Formula  Symmetry  Method  Result
Hf5Cd3  #123  r²SCAN  unit-cell volume 170.5 Å³; number of formula units Z 1
rubidium hexachlorozirconate  #87  SCAN+rVV10  unit-cell volume (18 atoms) 505.6 Å³; volume per atom 28.09 Å³
Nb4V2C3N3  P3m1  PBEsol  unit-cell volume (Z = 1) 121.3 Å³
CoMoF7  #14  r2SCAN+U+rVV10  unit-cell volume 484.6 Å³; number of atoms in the cell 36